According to MS2, cubic BaPdSi (P2_13) has a cell volume V of 297.5 Å³, a number of atoms in the cell of 12 and a volume per atom of 24.79 Å³.
According to rVV10, tetragonal BeSe (P4/nmm) has a conventional cell volume (4 atoms) of 75.36 Å³ and a volume per atom of 18.84 Å³.
At the r2SCAN+D3 level, hauerite (MnS2) (remark: D3 may have made this false) shows a unit cell volume of 217.1 Å³ and a number of atoms in the cell of 12.
At the DFT (r2SCAN) level, tetragonal Ca2Rh2In (P4/mbm) shows a unit cell volume (10 atoms) of 214.9 Å³.
According to SevenNet-l3i5+D3(BJ) (machine-learned potential), SnGeO4 (I41md) has a unit cell volume (24 atoms) of 264.6 Å³.
According to DFT (r2SCAN), Li2Rh2P (P4/mbm) has a cell volume of 146.4 Å³ and a number of atoms in the cell of 10.
At the DFT (r2SCAN) level, M'-type LuTaO4 shows a unit cell volume of 143.5 Å³ and a number of atoms in the cell of 12.
At the DFT (r2SCAN) level, monoclinic NiRhO4 (P2/m) shows a cell volume of 57.18 Å³, a number of atoms in the cell of 6 and a volume per atom of 9.530 Å³.
At the EAM (force field) level, orthorhombic FePtNi2 (Imma) shows a volume of the conventional unit cell of 186.2 Å³ and a number of formula units Z of 4.
At the DFT (r2SCAN) level, hexagonal B2O3 (P-6) shows a conventional cell volume of 853.2 Å³, a number of formula units Z of 12 and a volume per atom of 14.22 Å³.
At the DFT-PBE level, monoclinic GaAl2BP4 (Pm) shows a conventional cell volume of 294.0 Å³ and a number of atoms in the cell of 16.
According to DFT (r2SCAN), monoclinic Y2Zr2O7 (Cm) has a unit-cell volume (22 atoms) of 285.6 Å³ and a volume per atom of 12.98 Å³.
At the MS0 level, orthorhombic Mg4STe3 (Pmm2) shows a volume of the conventional unit cell (8 atoms) of 245.8 Å³.
According to r2SCAN+SOC, orthorhombic Li3ClI2 (Imm2) has a unit cell volume of 339.9 Å³ and a number of atoms in the cell of 12.
According to DFT (r2SCAN), β-Ga2Se3 has a unit cell volume (20 atoms) of 505.0 Å³ and a volume per atom of 25.25 Å³.
At the r2SCAN+D3(BJ) level, RbLiSnCl6 (P312) shows a conventional cell volume (Z = 1) of 263.1 Å³.
According to PBE+U, monoclinic Li3V2SbO6 (C2/m) has a unit cell volume (Z = 2) of 247.2 Å³.
According to r2SCAN+D3(BJ)-ATM, orthorhombic InAl2As3 (Pmn2_1) has a volume of the unit cell (12 atoms) of 292.0 Å³ and a volume per atom of 24.34 Å³.
At the DFT (r2SCAN) level, monoclinic Ba32Y15AgO46(O2)F16 (Cm) shows a unit cell volume of 4184 Å³ and a number of atoms in the cell of 224.
According to hybrid DFT (HSE06), Zn3Se2Te (P3m1) has a conventional cell volume (Z = 1) of 150.1 Å³.
According to r2SCAN+D3(BJ)-ATM, triclinic C6H4F4Br2P2 (P-1) has a volume of the conventional unit cell of 282.8 Å³, a number of formula units Z of 1 and a volume per atom of 15.71 Å³.
According to DFT-PBE, rutile WO2 has a cell volume (Z = 2) of 67.40 Å³ and a volume per atom of 11.23 Å³.
According to DFT (r2SCAN), hexagonal Ti2NbGe3 (P-6m2) has a unit cell volume of 98.37 Å³ and a number of formula units Z of 1.
According to DFT-PBE, tetragonal MnFePt3Ni3 (P4mm) has a conventional cell volume (8 atoms) of 106.3 Å³.